Computed values

r²SCAN gives melilite-type Ba₂ZnGe₂OS₆ an energy above hull of 0.0 meV/atom, a cohesive energy of 4.29 eV/atom and a density of 3.82 g/cm³. In experiments on Ba2ZnGe2OS6 (P-421m), the density is 3.74 g/cm³ (tetragonal, experimental, direct measurement). r²SCAN predicts that the (202̄1) Cu1 Er1 Sn1 surface (P6₃/mmc) (Er-terminated, with Sn beneath) has a work function of 3.73 eV. HSE gives Cl2 F2 Hg1 Tl2 (I4/mmm) a calculated least direct gap of 3.91 eV, a calculated band gap with spin-orbit coupling of 2.90 eV and a calculated least direct gap with spin-orbit coupling of 3.84 eV. DFT-LDA gives Bi at the Hg position (Bi_Hg) in ordered Hg₀.₅Zn₀.₅Se (I4̄2d) (1/10 substitution) (remark: doubtful: it includes the strain energy of another functional's geometry) a substitution energy of 1.37 eV. PET-MAD-S 1.6 (machine-learned potential) gives Li2 Mg1 Si1 Te4 (I4̄2m) a lowest optical phonon at the zone centre (negative if imaginary) of 53.77 cm⁻¹. HSE predicts that Al7 As5 Sb2 (R3m) (at 1.5 GPa) has a lattice constant a of 4.088 Å, a lattice constant c of 70.19 Å, a density of 3.957 g/cm³, a mean distance to the nearest neighbour of 2.477 Å, a shortest distance from Al to its first shell of neighbours of 2.445 Å and a longest distance from Al to its first shell of neighbours of 2.638 Å. SevenNet-l3i5 (machine-learned potential) gives GaGeIO6 (P312) a volume of 12.5 Å³ per atom. r²SCAN+U gives Co1 O8 S2 Tl1 (C2/m) an electrons per atom (filled shells, S 3p) of 1.2, a band centre from the valence band top (filled shells, S 3p) of -6.16 eV, an electrons per atom (filled shells, O 2p) of 4.9 and a band centre from the valence band top (filled shells, O 2p) of -2.98 eV.